We ran r2SCAN0+SOC on Bi₃SbO₂Se₄ (space group Cm, no. 8) (remark: doubtful: it includes the strain energy of another functional's geometry) and found that its energy of mixing from Bi2OSe2 and Sb2OSe2 in the Cmc21 structure is -21.71 meV/atom.